MnZn3S4 (space group No. 31)
functional: DFT (r2SCAN)
distance to the next valence band of its spin: 0.00 eV

VSr2O4Cl (space group No. 57)
functional: DFT (r2SCAN)
mean on site force constant (Sr): 105 N/m
mean on site force constant (V): 838 N/m
mean on site force constant (O): 233 N/m
mean on site force constant (Cl): 46 N/m

OsCrBiO6 (space group No. 163)
functional: hybrid DFT (HSE06)
calculated band gap: 0.0 eV

CrAgP2Se6 (space group No. 5)
functional: r2SCAN+rVV10
mean Bader charge (Ag): 0.38 e
mean Bader charge (Cr): 1.24 e
mean Bader charge (P): 0.39 e
mean Bader charge (Se): -0.40 e

CuInO(PO4) (space group Pnma)
functional: DFT (r2SCAN)
distance to the next valence band of its spin: 0.00 eV

RbZn2HP2O8 (space group No. 2), vanadium-on-Zn substitution, site 2i at 0.31 0.39 0.89
functional: r2SCAN with HSE06 band edges
zero phonon line (hole capture at charge 0): 3.98 eV
relaxation energy (hole capture at charge 0): 1.48 eV
mean phonon energy (hole capture at charge 0): 86 meV
lower bound on the Huang Rhys factor (hole capture at charge 0): 17.2
classical barrier to nonradiative capture (hole capture at charge 0): 1.05 eV
emission peak if radiative (hole capture at charge 0): 2.50 eV

Au5PtPd6 (space group No. 71)
functional: DFT (r2SCAN)
resistivity times mean free path along worst axis: 12.2 ×10⁻¹⁶ Ω m²

C-type Y2O3, point defect Sn_Y, site 8a at 0 0 0
functional: r2SCAN with HSE06 band edges
transition level above valence band (+1/-1): 4.01 eV
transition level below conduction band (+1/-1): 1.64 eV
transition level below conduction band (-1/-2): 0.31 eV
transition level above valence band (-2/-3): 5.46 eV
transition level below conduction band (-2/-3): 0.19 eV

La2ZrN2Se2 (space group I4/mmm)
functional: hybrid DFT (HSE06)
calculated band gap: 1.6 eV

Tl2PdCr2S6 (space group C2/m)
functional: DFT (r2SCAN)
electron density of states mass: 4.3 m_e
effective density of conduction states at 300 K: 2.2e+20 per cm³
distance to the next conduction band of its spin: 0.01 eV
hole mass: 0.80 m_e
hole density of states mass: 1.3 m_e
effective density of valence states at 300 K: 3.6e+19 per cm³

molybdenum phosphide (10-10) with a Ni5Ge3(100) overlayer
functional: r2SCAN+rVV10
work of separation: 3.25 J/m²
shortest distance across: 2.16 Å
contact potential: -0.57 eV

post-perovskite ZnNaF3
functional: DFT (r2SCAN)
electron mass (along a): 0.49 m_e
electron mass (along c): 0.52 m_e
electron mass (along b): 0.56 m_e